{"formula": "ordered PbSe0.25S0.75", "sg": "R-3m", "xc": "r2SCAN+rVV10", "V/N [A^3/atom]": 27}
{"formula": "Ba2BiI", "sg": "R-3m", "xc": "r2SCAN+rVV10", "nearest-neighbour bond length d(Ba–Bi) [angstrom]": 3.46, "nearest-neighbour bond length d(Ba–I) [angstrom]": 3.72}
{"formula": "ordered Ta0.25Nb0.75O2", "sg": "Immm", "xc": "DFT-PBEsol", "V/N [A^3/atom]": 12}
{"formula": "AgBiS4Sn2", "sg": "P2/m", "xc": "DFT-HSE06", "theoretical VBM–CBM gap [eV]": 0.0}
{"formula": "AgNi4", "sg": "R-3m", "xc": "PBEsol+SOC", "net magnetic moment μ [μ_B/atom]": 0.5}
{"formula": "IrLi5O6", "sg": "C2/m", "xc": "DFT-r2SCAN", "orbital-resolved DOS at EF for Ir 5d (eV⁻¹ per Ir atom)": 1.28, "orbital-resolved DOS at EF for O 2p (eV⁻¹ per O atom)": 0.41}
{"formula": "Ba3InGa3", "sg": "C2/m", "xc": "DFT-r2SCAN", "theoretical VBM–CBM gap [eV]": 0.0}
{"formula": "Ba2BiNPt", "sg": "P4/mmm", "xc": "r2SCAN+rVV10", "absolute value of the nuclear quadrupole coupling constant of bismuth [MHz]": 806, "highest nuclear quadrupole resonance frequency of bismuth [MHz]": 134, "electric field gradient Vzz at N [×10²¹ V/m²]": -2.69, "asymmetry parameter of the electric field gradient at N": 0.00, "absolute value of the nuclear quadrupole coupling constant of nitrogen [MHz]": 1.33, "highest nuclear quadrupole resonance frequency of nitrogen [MHz]": 0.996}